{"compound": "Pt₉ZrMg₂", "space_group": "P4/mmm", "method": "r²SCAN", "Fermi-level density of states g(E_F) in the presence of SOC [per eV per atom]": 0.75, "cohesive energy E_c including the spin-orbit interaction [eV per atom]": 5.39}
{"compound": "Y3Ir3Ga", "space_group": "Cmcm", "method": "r²SCAN", "Fermi-level density of states g(E_F) in the presence of SOC [per eV per atom]": 0.51}
{"compound": "Ta₂Ti₂C₃", "space_group": "C2/m", "method": "r²SCAN", "Fermi-level density of states g(E_F) in the presence of SOC [per eV per atom]": 0.27, "cohesive energy E_c including the spin-orbit interaction [eV per atom]": 7.59}
{"compound": "Al₄Pd₃Ir", "space_group": "P4/mmm", "method": "r²SCAN", "Fermi-level density of states g(E_F) in the presence of SOC [per eV per atom]": 0.28}
{"compound": "Ti₅InTe₈", "space_group": "C2/m", "method": "r²SCAN+rVV10", "Fermi-level density of states g(E_F) in the presence of SOC [per eV per atom]": 0.39}
{"compound": "Ir₃Rh₂Nb₃", "space_group": "Pmmm", "method": "r²SCAN", "Fermi-level density of states g(E_F) in the presence of SOC [per eV per atom]": 0.76, "cohesive energy E_c including the spin-orbit interaction [eV per atom]": 6.66}
{"compound": "Ta3GaC", "space_group": "Cmcm", "method": "r²SCAN", "Fermi-level density of states g(E_F) in the presence of SOC [per eV per atom]": 0.34}
{"compound": "Ba8RhAgAu2", "space_group": "P2/m", "method": "r²SCAN", "Fermi-level density of states g(E_F) in the presence of SOC [per eV per atom]": 0.63}
{"compound": "Sn₃Pd₁₂Co", "space_group": "P4/mmm", "method": "r²SCAN", "Fermi-level density of states g(E_F) in the presence of SOC [per eV per atom]": 0.46}
{"compound": "Ga₃V₄Hf₂N₃", "space_group": "C2/c", "method": "r²SCAN", "Fermi-level density of states g(E_F) in the presence of SOC [per eV per atom]": 0.41}
{"compound": "CaIn6Sn", "space_group": "P4/mmm", "method": "r²SCAN", "Fermi-level density of states g(E_F) in the presence of SOC [per eV per atom]": 0.45}
{"compound": "PdIrTi₆", "space_group": "I4/mmm", "method": "r²SCAN", "Fermi-level density of states g(E_F) in the presence of SOC [per eV per atom]": 1.04}
{"compound": "Ra2PdAmO6", "space_group": "Fm-3m", "method": "r²SCAN", "Fermi-level density of states g(E_F) in the presence of SOC [per eV per atom]": 0.27}
{"compound": "Sn₃AgSr₄", "space_group": "Pmm2", "method": "r²SCAN", "Fermi-level density of states g(E_F) in the presence of SOC [per eV per atom]": 0.41}
{"compound": "WNbTa₂", "space_group": "Fm3̄m", "method": "r²SCAN", "Fermi-level density of states g(E_F) in the presence of SOC [per eV per atom]": 1.05, "cohesive energy E_c including the spin-orbit interaction [eV per atom]": 7.29}
{"compound": "Au₂PdTi₂", "space_group": "C2/m", "method": "r²SCAN", "Fermi-level density of states g(E_F) in the presence of SOC [per eV per atom]": 0.50}
{"compound": "Sn₂PdMg₂", "space_group": "C2/m", "method": "r²SCAN", "Fermi-level density of states g(E_F) in the presence of SOC [per eV per atom]": 0.26}
{"compound": "BaSrPd4Sn2", "space_group": "P-6m2", "method": "r²SCAN", "Fermi-level density of states g(E_F) in the presence of SOC [per eV per atom]": 0.56}
{"compound": "Fe4NiPd2Pt2", "space_group": "C2/m", "method": "r²SCAN", "Fermi-level density of states g(E_F) in the presence of SOC [per eV per atom]": 0.62}
{"compound": "Bi₂YLa₂", "space_group": "P4/mbm", "method": "r²SCAN+rVV10", "Fermi-level density of states g(E_F) in the presence of SOC [per eV per atom]": 0.59}
{"compound": "NiPd14Au", "space_group": "Amm2", "method": "r²SCAN", "Fermi-level density of states g(E_F) in the presence of SOC [per eV per atom]": 1.15}
{"compound": "Np₂CoCsS₄", "space_group": "Cmcm", "method": "r²SCAN", "Fermi-level density of states g(E_F) in the presence of SOC [per eV per atom]": 0.21}
{"compound": "AlZn₂Au₄Ca", "space_group": "R3̄m", "method": "r²SCAN", "Fermi-level density of states g(E_F) in the presence of SOC [per eV per atom]": 0.32}
{"compound": "Nb2W5", "space_group": "R-3m", "method": "r²SCAN", "Fermi-level density of states g(E_F) in the presence of SOC [per eV per atom]": 0.39, "cohesive energy E_c including the spin-orbit interaction [eV per atom]": 7.29}